Calculated properties

Formula & Space group & Theory & Remark & Result \\
\hline
hexagonal KBe$_{2}$H$_{5}$ & P6mm & r2SCAN & - & magnetic moment 0.00 μB/formula unit \\
LaThBe4B4 & P4/mmm & r2SCAN & - & magnetic moment 0.00 μB/formula unit \\
orthorhombic TaMoIrCo$_{5}$ & Amm2 & LDA & - & net moment per formula unit 0.00 μB \\
tetragonal Mn$_{2}$Ni$_{12}$AlCd & I4/mmm & r2SCAN & another spin order may be lower & net magnetic moment 12.86 μB per formula unit \\
orthorhombic TiCr$_{5}$ & Cmmm & r2SCAN & - & total spin moment 1.76 μB/formula unit \\
Fe5CoNi4 & C2/m & PBEsol & another spin order may be lower & total spin moment 17.01 μB per formula unit \\
TmAgTe2 & R-3m & HSEsol & other calculations of this phase find no net moment & total magnetic moment per formula unit 1.59 μB \\
monoclinic Li$_{2}$Ac$_{3}$Tl$_{4}$ & C2/m & r2SCAN & - & magnetic moment per formula unit 0.7 μB \\
tetragonal Rb$_{4}$Mn$_{3}$Cl$_{10}$ & I4/mmm & r2SCAN+U+rVV10 & - & total magnetic moment per formula unit 0.00 Bohr magnetons \\
orthorhombic CoNi$_{2}$ & Fmmm & rMS-RPBEl & another spin order may be lower & total magnetic moment per formula unit 3.12 Bohr magnetons \\
Y2Mn2GaSi & P4mm & r2SCAN & - & magnetic moment 0.00 μB/formula unit \\
trigonal BaAl$_{2}$Mn$_{2}$O$_{8}$ & P-3 & r2SCAN & another spin order may be lower & net moment per formula unit 6.00 μB \\
Bi4SnTe7 & P-3m1 & optB86b-vdW & - & magnetic moment 0.00 μB/formula unit \\
monoclinic KNbWO$_{6}$ & P2 & r2SCAN & - & total magnetic moment per formula unit 0.00 μB \\
triclinic GdIn$_{16}$VAs$_{6}$Se$_{36}$ & P1 & r2SCAN+rVV10 & the magnetic order is undecided & total magnetic moment 5.00 μB per formula unit \\
rhombohedral AlSbO$_{3}$ & R-3 & HSE06+D3 & - & total magnetic moment 0.00 μB/formula unit \\
RhSn10Ge4AsO32 & Fmmm & r2SCAN & - & net magnetic moment 0.00 μB per formula unit \\
triclinic CrCd$_{12}$As$_{23}$ & P1 & r2SCAN+rVV10 & - & total magnetic moment per formula unit 0.00 μB \\
cubic ErCuSn & F-43m & PBE & 4f moments left out & total spin moment per formula unit 0.00 μB \\
monoclinic YHf$_{3}$S$_{6}$ & C2/m & r2SCAN & - & magnetic moment per formula unit 0.00 μB \\
monoclinic SbAs$_{2}$Se$_{6}$ & C2/c & r2SCAN+rVV10 & - & total magnetic moment 0.00 μB/formula unit \\
orthorhombic CoInAgCu$_{2}$ & Cmcm & PBEsol & another spin order may be lower & magnetic moment 1.66 μB/formula unit \\
Ba3IrO6 & C2/m & SCAN & - & magnetic moment 0.00 μB per formula unit \\
tetragonal PbVO$_{3}$ & - & PBEsol & - & total magnetic moment 0.00 μB per formula unit \\